## orthorhombic La$_{3}$Au$_{4}$Ga$_{4}$ [Immm]
DFT (r2SCAN) results
volume per atom: 23 Å³/atom

## rhombohedral GaAlO$_{3}$ [R32], Mg substitutional on Ga (Mg$_{\mathrm{Ga}}$)
r²SCAN with HSE06 band edges results
remark: further charges may be stable
acceptor level (1-/0) above E$_{v}$: 1.33 eV
acceptor level (1-/0) below E$_{c}$: 4.69 eV

## V3B3C [Cmcm]
DFT (r2SCAN) results
optical absorption per unit volume of a small spherical particle in water between 400 and 700 nm: 14 μm²/μm³
optical absorption per unit volume of a small spherical particle in water between 700 and 1350 nm: 4.3 μm²/μm³

## CdGeCl6 [R-3]
DFT (PBEsol) results
B$_{0}$: 30 GPa

## monoclinic Tl$_{2}$TeCl$_{2}$Br$_{4}$ [C2/m], (001) surface plane, t$_{film}$ = 12.1 Å
r²SCAN+rVV10 results
E$_{vac}$ − E$_{VBM}$: 6.5 eV

## TiP2S6 [Fdd2]
DFT (r2SCAN) results
stiffness matrix element C$_{11}$: 12.5 GPa
stiffness matrix element C$_{12}$: 8.8 GPa
stiffness matrix element C$_{13}$: 3.7 GPa
stiffness matrix element C$_{22}$: 22.3 GPa
stiffness matrix element C$_{23}$: 15.5 GPa
stiffness matrix element C$_{33}$: 55.1 GPa

## CaCuO2 [P4/mmm], (112) surface, ending in half a plane of O over CaCu
DFT (r2SCAN) results
mean tensile surface stress (τ$_{11}$ + τ$_{22}$)/2: -0.3 N/m

## stannite CuZn2InS4 [I-42m], +2.4% uniaxial strain along [110]
PET-MAD-S 1.6 (machine-learned potential) results
remark: without LO-TO splitting
highest optical phonon frequency at Γ: 324 cm⁻¹

## tetragonal Sr$_{4}$Sb$_{2}$N [I4/mmm]
r²SCAN+rVV10 results
interband ε$_{2}$ averaged over 800–2500 nm: 5.7

## tetragonal FeCu$_{3}$Al$_{4}$ [P4/mmm]
DFT (r2SCAN) results
net magnetic moment μ: 0.0 μB per atom

## PbSe2 [P42/mnm]
PET-OMat-S (machine-learned potential) results
remark: without LO-TO splitting
highest optical phonon frequency at Γ: 156 cm⁻¹

## monoclinic Bi$_{2}$Ge$_{3}$S$_{6}$ [C2/m], positive charge carriers (holes)
r²SCAN with spin–orbit coupling results
remark: The undoped crystal's own electrons and holes change the coefficient by 10 μV/K or more up to 10¹⁸ per cm³ at 300 K, up to 10¹⁹ at 600 K and up to 10²⁰ at 900 K, and the second set's often at heavier doping and lower temperature too. Those values, of which some even have their sign reversed, hang on the gap, and on giving electrons and holes the same relaxation time. r2SCAN usually makes a gap too narrow. HSE06 gives these bands a gap of 0.38 eV
Seebeck coefficient at 900 K and a carrier concentration of 1e+18 cm⁻³: -52 μV/K
Seebeck coefficient at 900 K and a carrier concentration of 1e+20 cm⁻³: 170 μV/K
Seebeck coefficient at 900 K and a carrier concentration of 1e+21 cm⁻³: 79 μV/K